According to HSE, TlPdAuCl6 in Cm, #8 has a theoretical least direct gap of 1.37 eV, a theoretical band gap with spin-orbit coupling of 1.40 eV and a theoretical least direct gap with spin-orbit coupling of 1.43 eV. According to r2SCAN shifted to the HSE06 gap, AgMgGaF6 in P-31c, #163 has an onset of direct absorption at 1 per μm of 5.26 eV, a theoretical onset above band gap of 0.70 eV, an onset of direct absorption at 10 per μm of 8.00 eV, a direct absorption at 589 nm of 0.00 per μm and an efficiency of an ideal solar cell 0.5 μm thick by direct absorption of 0.0 %. According to GGA-PBEsol, CrNi7 in Fm-3m has a theoretical band gap of 0.0 eV. According to r2SCAN+rVV10, C5H9N3 in P21/c has an elastic constant (C46) of 2.6 GPa. At the HSE06 + SOC level, Sc2Te3 in C2/m, #12 shows a undoped conductivity over relaxation time (300 K) of 0.021 ×10¹⁸ per Ω m s, a undoped conductivity over relaxation time (600 K) of 0.56 ×10¹⁸ per Ω m s and a undoped conductivity over relaxation time (900 K) of 2.1 ×10¹⁸ per Ω m s. At the r2SCAN+rVV10 level, Cs6Ta5NbBrF35 in P1, #1 shows a depth of the self-trapped hole's level of 3.34 eV and a hole self-trapping energy of 1.67 eV. At the r2SCAN+U level, SrMgCr(PO4)2 in P-1, #2 shows an energy above hull of 30 meV/atom and a density of 3.81 g/cm³. According to r²SCAN, Ta3C2P in P63/mmc, #194 has a mean Bader charge (Ta) of 1.79 e, a mean Bader charge (C) of -1.99 e and a mean Bader charge (P) of -1.39 e. At the r2SCAN+rVV10 level, rhombohedral MoS2(0001)/ZnSnAs2(110) shows a work of separation of 0.26 J/m², a shortest distance across of 3.21 Å and an interface dipole of 0.13 eV. At the r²SCAN level, MgZn2WN4 in I-42m, #121 (evaluated at temperature T = 600 K) shows a frequency below which heat is carried (50%) of 68 cm-1 and a frequency below which heat is carried (90%) of 116 cm-1. According to HSE06+BSE, C10H24P2O4 in C2/m, #12 has a binding energy of the lowest direct exciton of 2.820 eV. At the r²SCAN level, CaZn2AlSi in I-4m2, #119 shows a plasma frequency of 5.13 eV, a rms Fermi velocity of 10.4 ×10⁵ m/s, a resistivity times mean free path of 20.7 ×10⁻¹⁶ Ω m², a lowest plasma frequency of 1.90 eV, a highest plasma frequency of 6.14 eV and a resistivity times mean free path along best axis of 14.6 ×10⁻¹⁶ Ω m².